Si8C2Sn5Ge [Amm2] was studied in PET-OMAD-S (machine-learned potential) (remark: doubtful: the cell and its end members may not have kept one structure), where its formation energy referenced to the Pmm2 phases of Si4CGe3 and Si4CSn3 equals 24.43 meV atom⁻¹.